Calculated properties

formula	space group	case	method	remark	result
ordered Cs0.5K0.5C	Pnma	-	r2SCAN	-	elastic stiffness C44 6.2 GPa; elastic stiffness C55 8.1 GPa; elastic stiffness C66 6.6 GPa
Cd2RhF8	C2/m	-	r2SCAN	-	electron band mass 11.00 m_0
ordered PbZr0.2Ti0.8O3	Cmm2	vacant Ti site, at (0, 0.3, 0.45) on a 4e lattice site	HSE06	further charges may be stable	E(+/0) - E_VBM 0.35 eV; E_CBM - E(+/0) 2.85 eV; E(0/-) - E_VBM 0.68 eV; E_CBM - E(0/-) 2.52 eV; E(-/4-) - E_VBM 0.74 eV; E_CBM - E(-/4-) 2.47 eV
FeGe2O4	Imma	-	r²SCAN+U	-	TCW -31 K
La2Rh3IrGa4	P-4m2	-	r2SCAN	-	unscreened free-electron (Drude) plasma energy 4.36 eV; minimum unscreened plasma energy over polarizations 3.33 eV; lowest plasmon energy ħω_pl 13.92 eV; −ε1/ε2 at 633 nm 0.01; solar absorptance of an opaque sample 42 %; T_lum (film thickness 10 nm) 25 %
HfTi2Sn	Cmcm	-	r2SCAN	-	D(EF) 0.36 per eV per atom
MgInCrO4	P4122	-	r²SCAN+U	-	hull distance 24 meV per atom; calculated density 5.34 g/cm³
C17H17NO5	P-1	-	r²SCAN+rVV10	-	electron band mass 5.90 m_0
Ti4B2PSe	P-6m2	-	MACE-MPA-0 (machine-learned potential)	-	lowest zone-center optical phonon frequency (negative if imaginary) 119.7 cm-1
Mg2CdO3	P-3m1	-	strained cells' stresses (r²SCAN)	-	input longitudinal modulus for the AMSET calculation 278 GPa
Nb3Cu2Al	P4/mmm	-	PET-OMat-S (machine-learned potential)	-	modulus of rigidity (Hill average) 51.77 GPa; VRH-averaged elastic modulus E 139.6 GPa; C11 226.4 GPa; C12 118.8 GPa; C13 122.7 GPa; C33 198.7 GPa
CoAuCu	P3m1	(11-20)-plane biaxial strain: +2%	r²SCAN+rVV10	-	density of states within about 0.2 eV of the Fermi energy 0.653 states/eV per atom; average vF 4.533 10⁵ m/s; spin polarization P close to the Fermi level -58.68 %; maximum local spin moment 2.066 μB; E(ε) − E(0) 8.346 meV per atom; mean in-plane normal stress in the tension-positive convention 4.884 GPa
CdSnSe2	P4/mmm	on the lattice of CdHgSe2	WC	without LO-TO splitting	highest optical phonon frequency at Γ 167 cm-1
Mg5ZnO6	C2/m	N on O's site, site 4i at 0.25 0 0.75	r²SCAN with HSE06 band edges	-	E(0/-) - E_VBM 2.14 eV; E_CBM - E(0/-) 3.36 eV
V3Mo2Fe	P4/mmm	-	r2SCAN	-	spectral position of the reflectivity minimum 410 nm; minimum reflectance of the dip 54 %
CaCr2F12	P-1	-	r²SCAN+U+rVV10	-	intralayer hole effective mass 21 m_0; hole DOS effective mass 12 m_0; 300 K effective density of valence-band states NV 1.1e+21 cm^-3; energy offset ΔE to the next same-spin valence band 0.04 eV; energy separation between the spin-up and spin-down valence-band maxima 1.42 eV
Cs2GdYS4	P-3m1	-	r²SCAN+rVV10 shifted to the HSE06 gap	-	lowest photon energy with direct absorption coefficient α_dir ≥ 1 μm⁻¹ 3.64 eV; calculated onset–gap separation (E_onset − E_gap) 0.52 eV; lowest photon energy with direct absorption coefficient α_dir ≥ 10 μm⁻¹ 3.79 eV; α at 589 nm (direct transitions only) 0.00 per μm; maximum theoretical PV efficiency for a 0.5-micrometer-thick absorber (direct absorption only) 1.2 %
β-vanadium pentoxide	-	-	r²SCAN+rVV10 and r²SCAN	-	frequency of the most intense IR-active phonon 464 cm-1; intensity of the strongest IR band 3687 km/mol; summed IR intensity ΣI_IR 12562 km/mol; highest LO frequency of the IR-active modes 1123 cm-1
CsNdCdTe3	Cmcm	-	r²SCAN+rVV10 shifted to the HSE06 gap	-	refractive index at 589 nm for light polarized along a 2.99; n (E ∥ b, λ = 589 nm) 2.69; n (E ∥ c, λ = 589 nm) 2.91
Pd2In	Pnma	-	r2SCAN	-	√⟨u²⟩ per Cartesian component for Pd at 298 K 0.091 angstrom; √⟨u²⟩ per Cartesian component for In at 298 K 0.087 angstrom
Ba3Mn2MoO9	P-3m1	-	r²SCAN+U	-	average Bader volume of Ba 20.7 Å³; average Bader volume of Mn 8.0 Å³; average Bader volume of Mo 8.3 Å³; average Bader volume of O 12.3 Å³
LiNGeO	R-3	-	MACE-MPA-0 (machine-learned potential)	-	cell volume per atom 13.3 A^3/atom
InP (indium phosphide)	I4/m	under 0.5 GPa	PBEsol	-	lowest zone-center optical phonon frequency (negative if imaginary) 41.46 cm-1
RbDyMgTe3	Cmcm	-	r²SCAN+rVV10	4f levels left out	calculated minimum direct band gap 2.08 eV; calculated band-gap energy (incl. SOC) 1.72 eV; calculated minimum vertical band gap in the presence of SOC 1.82 eV
ordered Mg0.25Cd0.75O	P-43m	-	r2SCAN	signs depend on the cell's orientation	second-harmonic generation coefficient d14 -31.6 pm/V
AgSnO(AsO4)	C2/c	-	r2SCAN	-	ε_inf 3.84; ionic dielectric constant 6.32; index of refraction 1.96; optical birefringence 0.050; R (below Eg) 0.105; electronic polarizability 12.2 Å³ per formula unit
Sc2PdAu	P4/mmm	-	r2SCAN	-	volume-normalised absorption cross-section of a small spherical particle in water over 400–700 nm 30 μm²/μm³; volume-normalised absorption cross-section of a small spherical particle in water over 700–1350 nm 7.3 μm²/μm³
orthorhombic barium disilicate	-	Al incorporated on the Si sublattice	HSE06	-	E(0/-) - E_VBM 1.68 eV; E_CBM - E(0/-) 4.92 eV
Ni8GeSi7	P-1	(20-1) surface, no spin	r2SCAN	-	surface energy per unit area 1.90 J/m²
wurtzite indium antimonide	P63mc	Zr incorporated on the In sublattice	HSE06	-	E(+/0) - E_VBM 0.37 eV; E_CBM - E(+/0) 0.00 eV
Li2B3O4F3	P212121	-	r2SCAN	-	elastic stiffness C44 33.1 GPa; elastic stiffness C55 15.1 GPa; elastic stiffness C66 9.3 GPa
KOH (potassium hydroxide)	P21/c	-	r2SCAN	-	dimensionless Fröhlich coupling strength for electrons 3.67; Eb (electron polaron) 162 meV; electron-polaron mass m_pol 1.1 m_0; hole Fröhlich parameter αh 9.83; average ħω_LO 42 meV